With VASP (PBE, k-mesh), we obtain for the negative NV centre in a diamond crystal under (0, 0, +1.5) percent strain a ZPL position of 1.797 eV, a total Huang–Rhys factor S of 2.34, a τ_rad of 32.6 ns and a Stark dipole moment along z of 2.44 D.